compound & symmetry & system & method & remark & result \\
\hline
MgZnSSe & R3m & +1.5% biaxial strain in the (10-10) plane & DFT-LDA & - & E(ε) − E(0) 3.137 meV atom⁻¹; average in-plane stress (tensile positive) 1.517 GPa \\
Sc3CuO6 & P-1 & +3% biaxial strain in the (010) plane, other dimensions held & DFT (PBEsol) & - & E(ε) − E(0) 22.63 meV atom⁻¹; average in-plane stress (tensile positive) 10.58 GPa \\
BaCoO$_2$ & Cmme & biaxial ε$_∥$ = -1.5%, (010) plane & DFT (PBEsol) & doubtful & E(ε) − E(0) 4.602 meV atom⁻¹ \\
MgZnO$_2$ & P3m1 & biaxial ε$_∥$ = +2%, (0001) plane & rigid-ion Morse (force field) & - & E(ε) − E(0) 3.564 meV atom⁻¹; average in-plane stress (tensile positive) 2.019 GPa \\
LaPtSbO$_6$ & P312 & biaxial ε$_∥$ = -1.6%, (10$\bar{1}$0) plane & DFT (PBEsol) & - & E(ε) − E(0) 4.222 meV atom⁻¹; average in-plane stress (tensile positive) -3.029 GPa \\
In$_4$NP$_3$ & R3m & biaxial ε$_∥$ = +2%, (0001) plane & DFT (r2SCAN) & - & E(ε) − E(0) 8.240 meV atom⁻¹; average in-plane stress (tensile positive) 2.793 GPa \\
4H-SnS2 & P63mc & +2% biaxial strain in the (0001) plane, other dimensions held & DFT-LDA & - & E(ε) − E(0) 8.621 meV atom⁻¹; average in-plane stress (tensile positive) 3.006 GPa \\
B$_2$S$_3$ & Cmc2$_1$ & +1% [100] uniaxial strain, lateral dimensions fixed & DFT (PBEsol) & - & E(ε) − E(0) 0.731 meV atom⁻¹; longitudinal stress in uniaxial tension (+) or compression (−) 1.665 GPa \\
GaPSSe$_3$ & P1 & biaxial ε$_∥$ = +1%, (001) plane & DFT (PBEsol) & - & E(ε) − E(0) 0.263 meV atom⁻¹; average in-plane stress (tensile positive) 0.172 GPa \\
cubic perovskite BaMoO3 & Pm-3m & +2.4% biaxial strain in the (001) plane & PBEsol+U & doubtful & E(ε) − E(0) 13.24 meV atom⁻¹ \\
IrN2 & P21/c & -1.2% uniaxial strain along [010] & SevenNet-l3i5 (machine-learned potential) & - & E(ε) − E(0) 2.174 meV atom⁻¹; longitudinal stress in uniaxial tension (+) or compression (−) -6.233 GPa \\
Si$_3$GeC$_6$ & Cm & under uniaxial strain of -2.4% in the [100] direction & SevenNet-0 (machine-learned potential) & - & E(ε) − E(0) 5.405 meV atom⁻¹; longitudinal stress in uniaxial tension (+) or compression (−) -7.447 GPa \\
ScNb$_2$O$_6$ & P2$_1$ & under uniaxial strain of +2% in the [100] direction & PET-OMat-S (machine-learned potential) & - & E(ε) − E(0) 2.157 meV atom⁻¹; longitudinal stress in uniaxial tension (+) or compression (−) 2.826 GPa \\
NaLuO$_2$ & P6$_3$/mmc & under uniaxial strain of +2% in the [1$\bar{1}$00] direction & DFT (r2SCAN) & - & E(ε) − E(0) 3.747 meV atom⁻¹; longitudinal stress in uniaxial tension (+) or compression (−) 4.502 GPa \\
FrLuSe2 & R-3m & +0.8% biaxial strain in the (10-10) plane & PET-MAD-S 1.6 (machine-learned potential) & - & E(ε) − E(0) 1.015 meV atom⁻¹; average in-plane stress (tensile positive) 0.599 GPa \\
TiTaNbMo$_6$ & P312 & biaxial ε$_∥$ = +1.5%, (0001) plane & MACE-MPA-0 (machine-learned potential) & - & E(ε) − E(0) 7.008 meV atom⁻¹; average in-plane stress (tensile positive) 4.604 GPa \\
VCo$_3$ & P6$_3$/mmc & biaxial ε$_∥$ = -1.5%, (0001) plane & DFT (r2SCAN) & - & E(ε) − E(0) 9.538 meV atom⁻¹; average in-plane stress (tensile positive) -10.11 GPa \\
MgZn3Se3Te & Amm2 & -3% biaxial strain in the (001) plane & DFT-LDA & - & E(ε) − E(0) 10.19 meV atom⁻¹; average in-plane stress (tensile positive) -2.298 GPa \\
ZrCo$_5$ & F$\bar{4}$3m & under uniaxial strain of -3.6% in the [111] direction & DFT-LDA & - & E(ε) − E(0) 12.87 meV atom⁻¹; longitudinal stress in uniaxial tension (+) or compression (−) -10.15 GPa \\
TeO$_2$ & Fdd2 & biaxial ε$_∥$ = +2%, (001) plane & DFT (r2SCAN) & - & E(ε) − E(0) 4.435 meV atom⁻¹; average in-plane stress (tensile positive) 2.154 GPa \\
TaAsO5 & P4/nmm & -2.4% uniaxial strain along [110] & r²SCAN+rVV10 & - & E(ε) − E(0) 3.610 meV atom⁻¹; longitudinal stress in uniaxial tension (+) or compression (−) -3.743 GPa \\
Sc$_6$Zr$_3$SO$_2$ & C2/m & strained +4.5% in shear between [001] and [010] & PET-OMAD-S (machine-learned potential) & - & E(ε) − E(0) 4.351 meV atom⁻¹; shear component of the stress tensor 1.759 GPa \\
InAl$_2$N$_3$ & Imm2 & +1% equibiaxial strain in (010), other strain components zero & DFT (PBEsol) & - & E(ε) − E(0) 2.852 meV atom⁻¹; average in-plane stress (tensile positive) 4.079 GPa \\
NaO2Cl & C2/c & -0.5% uniaxial strain along [001] & MACE-MPA-0 (machine-learned potential) & - & E(ε) − E(0) 0.051 meV atom⁻¹; longitudinal stress in uniaxial tension (+) or compression (−) -0.189 GPa \\